DFT results

crystal	space group	functional	result
MgSnO3 (magnesium metastannate)	Cmcm, orthorhombic	rigid-ion Morse (force field)	cell volume (Z = 4) 219.8 Å³
Cu8CaBaSb4	C2/m, monoclinic	r2SCAN meta-GGA	cell volume 564.6 Å³; number of formula units Z 2
ZnNbHf2	P4/mmm, tetragonal	rSCAN	cell volume (4 atoms) 75.29 Å³; volume per atom 18.82 Å³
Ti4ZrN6	Cmcm, orthorhombic	r2SCAN meta-GGA	cell volume (Z = 4) 444.0 Å³; volume per atom 10.09 Å³
MoZrN2	P-6m2, hexagonal	DFT-LDA	cell volume 42.95 Å³; number of atoms in the cell 4
KCsCl2	P4/mmm, tetragonal	r2SCAN meta-GGA	cell volume 127.4 Å³; number of formula units Z 1
TaTi3Mg8CO7N4	P3m1, trigonal	r2SCAN meta-GGA	cell volume (24 atoms) 229.9 Å³
PtNiMn6	P4/mmm, tetragonal	r2SCAN meta-GGA	cell volume (Z = 1) 110.2 Å³
InCo2Zr2	P4/mbm, tetragonal	r2SCAN meta-GGA	cell volume (10 atoms) 174.3 Å³; volume per atom 17.43 Å³
PtY3	Cmcm, orthorhombic	r2SCAN meta-GGA	cell volume 448.2 Å³; number of formula units Z 4
Al2AuTi3	Cmmm, orthorhombic	r2SCAN meta-GGA	cell volume (Z = 2) 193.1 Å³
sulvanite NbCu3Te4	-	r2SCAN meta-GGA	cell volume 212.1 Å³; number of formula units Z 1; volume per atom 26.51 Å³
LiKSiF6	P312, trigonal	r2SCAN meta-GGA	cell volume (Z = 1) 121.8 Å³
ScVSi	Immm	r2SCAN+rVV10	cell volume 200.2 Å³; number of formula units Z 4
Pt3Mg5Nd	Amm2, orthorhombic	DFT (PBEsol)	cell volume (Z = 2) 352.4 Å³
InGaAl2P3As	Cm	GFN1-xTB (tight binding)	cell volume 363.5 Å³; number of formula units Z 2; volume per atom 22.72 Å³
ScCuAl2	C2/m	HSE06 hybrid DFT	cell volume (8 atoms) 131.6 Å³
Rh3Ni6Sb7Te5	P31m, trigonal	r2SCAN meta-GGA	cell volume (Z = 1) 429.7 Å³
Hg2CdSe2Te	Cmc21, orthorhombic	DFT (PBEsol)	cell volume 731.3 Å³; number of atoms in the cell 24
ScLiS2	P-6m2, hexagonal	DFT-LDA	cell volume 79.54 Å³; number of atoms in the cell 4
FeK2O3F	P-3m1, trigonal	r2SCAN meta-GGA	cell volume (Z = 2) 246.3 Å³
SnPdTb	Pnma, orthorhombic	r2SCAN meta-GGA	cell volume 265.3 Å³; number of formula units Z 4
Al3Ni5	Cmmm, orthorhombic	MACE-MPA-0 (machine-learned potential)	cell volume (16 atoms) 186.5 Å³; volume per atom 11.66 Å³
tausonite (strontium titanate)	-	rigid-ion Morse (force field)	cell volume (5 atoms) 60.36 Å³